Computed values

## Eu2NiMnO6 double perovskite
r2SCAN+U results
mean net atomic charge of Eu from Bader analysis: 2.08 e
mean net atomic charge of Ni from Bader analysis: 1.35 e
mean net atomic charge of Mn from Bader analysis: 1.98 e
mean net atomic charge of O from Bader analysis: -1.25 e

## MnAl2 (space group Pnma)
r2SCAN meta-GGA results
imaginary part of the dielectric constant due to interband transitions at 3 eV: 20
imaginary part of the dielectric constant due to interband transitions at 5 eV: 12